Computed values

crystal, symmetry, case, theory, remark, result
rutile (titanium dioxide), -, F incorporated on the O sublattice, DD-RSH-CAM, further charges may be stable, transition level above valence band (+1/0) 3.14 eV
monoclinic BaHI3O9, #14, missing H atom, r²SCAN with HSE06 band edges, -, transition level above valence band (0/-1) 1.43 eV; transition level below conduction band (0/-1) 3.31 eV
a-Al2O3, -, "Mn incorporated on the Al site, average over sites", r2SCAN meta-GGA, the same calculation in HSE06 failed its lab check; a learned potential made the glass, transition level above valence band (+2/+1) -0.47 eV; transition level above valence band (+1/0) 0.91 eV; transition level above valence band (0/-1) 2.58 eV
Mg2GeSe4, Pnma, "Ge on Se's site, site 8d at 0.17 0.52 0.25", HSE06 hybrid DFT, -, transition level above valence band (-1/-2) 2.12 eV; transition level below conduction band (-1/-2) 0.31 eV
Ba3SrTi4O12, I4mm, Ti vacancy, r²SCAN with HSE06 band edges, "further charges may be stable; By its imaginary polar vibration the perfect crystal would distort at 0 K, and these numbers are for the undistorted form", transition level above valence band (+2/+1) 0.31 eV; transition level below conduction band (+2/+1) 3.01 eV; transition level above valence band (+1/-4) 0.97 eV; transition level below conduction band (+1/-4) 2.36 eV
tetragonal AlCd2AgTe4, #121, interstitial H, r²SCAN+rVV10 with HSE06 band edges, -, transition level above valence band (+1/-1) 0.93 eV; transition level below conduction band (+1/-1) 0.90 eV
scheelite-type SrMoO4, I41/a, C on O's site, HSE06 hybrid DFT, further charges may be stable, transition level above valence band (+4/+3) 2.12 eV; transition level below conduction band (+4/+3) 3.13 eV; transition level above valence band (+3/+2) 2.35 eV; transition level below conduction band (+3/+2) 2.89 eV; transition level above valence band (+2/0) 3.22 eV; transition level below conduction band (+2/0) 2.02 eV
rhombohedral barium zirconium borate, #148, missing B atom, r²SCAN with HSE06 band edges, -, transition level above valence band (+2/+1) 1.03 eV; transition level below conduction band (+2/+1) 5.02 eV; transition level above valence band (+1/0) 2.06 eV; transition level below conduction band (+1/0) 4.00 eV; transition level above valence band (0/-1) 2.13 eV; transition level below conduction band (0/-1) 3.92 eV
wolframite-type magnesium tungstate, -, missing Mg atom, r²SCAN with HSE06 band edges, further charges may be stable, transition level above valence band (+4/+3) 0.07 eV; transition level below conduction band (+4/+3) 4.77 eV; transition level above valence band (+3/+2) 0.72 eV; transition level below conduction band (+3/+2) 4.13 eV; transition level above valence band (+2/-1) 1.27 eV; transition level below conduction band (+2/-1) 3.58 eV
SiSe2, P21/c, "F on Se's site, site 4e at 0.01 0.05 0.75", DD-RSH-CAM, -, transition level above valence band (+1/0) 1.68 eV; transition level below conduction band (+1/0) 2.18 eV; transition level above valence band (0/-1) 2.57 eV; transition level below conduction band (0/-1) 1.30 eV
orthorhombic ZnCdS2, #26, missing Cd atom, r²SCAN with HSE06 band edges, further charges may be stable, transition level above valence band (-1/-2) 1.16 eV; transition level below conduction band (-1/-2) 1.46 eV
monoclinic Ta2Ca4O9, #14, "F incorporated on the O sublattice, site multiplicity 4, Wyckoff letter e, coordinates 0.2 0.7 0.63", r²SCAN with HSE06 band edges, further charges may be stable, transition level above valence band (+1/0) 4.83 eV; transition level below conduction band (+1/0) 0.75 eV
Mg3BN3, P4/mmm, Be on B's site, HSE06 hybrid DFT, -, transition level above valence band (0/-1) 0.06 eV; transition level below conduction band (0/-1) 1.20 eV
orthorhombic-I ZrO2, Pbca, "O vacancy, site 8c at 0.13 0.71 0.37", HSE06 hybrid DFT, further charges may be stable, transition level above valence band (+2/+1) 3.76 eV; transition level below conduction band (+2/+1) 1.62 eV; transition level above valence band (+1/0) 4.20 eV; transition level below conduction band (+1/0) 1.18 eV
alpha-quartz silica, #154, As–vacancy complex (As(Si)–V(O)), PBE0, the host may rearrange around As_Si–v_O(+2); As_Si–v_O(+2) may not be converged; the host may rearrange around As_Si–v_O(+1), transition level above valence band (+2/+1) 0.87 eV
monoclinic hafnium oxide, -, N–Sn complex (N(O)–Sn(Hf)), HSE06 hybrid DFT, some electrons of N_O–Sn_Hf(-3) may be the host's own, transition level above valence band (-1/-3) 5.04 eV; transition level below conduction band (-1/-3) 0.64 eV
Sr3WO6, R-3, interstitial Sr, DD-RSH-CAM, further charges may be stable, transition level above valence band (+2/+1) 4.54 eV; transition level below conduction band (+2/+1) 1.82 eV
monoclinic silver zinc phosphate, #4, native O interstitial, HSE06 hybrid DFT, further charges may be stable, transition level above valence band (-1/-2) 2.42 eV; transition level below conduction band (-1/-2) 1.47 eV
a-Zr2Al2O7, -, "Si incorporated on the O site, average over sites", HSE06 hybrid DFT, this method failed its lab check; a learned potential made the glass, transition level above valence band (+2/+1) 4.23 eV; transition level below conduction band (+2/+1) 1.04 eV; transition level above valence band (+1/0) 3.68 eV; transition level below conduction band (+1/0) 1.60 eV; transition level above valence band (0/-1) 4.57 eV; transition level below conduction band (0/-1) 0.70 eV
tetragonal AgK5O2S, #123, N incorporated on the O sublattice, HSE06 hybrid DFT, -, transition level above valence band (+1/0) 0.73 eV; transition level below conduction band (+1/0) 2.20 eV; transition level above valence band (0/-1) 2.49 eV; transition level below conduction band (0/-1) 0.45 eV
C-type dysprosium oxide, -, B incorporated on the O sublattice, DD-RSH-CAM, further charges may be stable; 4f levels left out, transition level above valence band (+3/+2) 4.67 eV; transition level below conduction band (+3/+2) 2.24 eV; transition level above valence band (+2/0) 5.37 eV; transition level below conduction band (+2/0) 1.54 eV; transition level above valence band (0/-1) 5.42 eV; transition level below conduction band (0/-1) 1.49 eV
alpha-AlF3, R-3c, Mg on Al's site, HSE06 hybrid DFT, further charges may be stable, transition level above valence band (0/-1) 1.24 eV; transition level below conduction band (0/-1) 9.28 eV
rhombohedral Bi2TeS2, #160, interstitial H, DD-RSH-CAM, -, transition level above valence band (+1/0) 1.08 eV; transition level below conduction band (+1/0) 0.00 eV
tetragonal Bi2ErO4Cl, #123, missing Cl atom, r²SCAN with HSE06 band edges, 4f levels left out, transition level above valence band (+1/0) 2.44 eV; transition level below conduction band (+1/0) 0.01 eV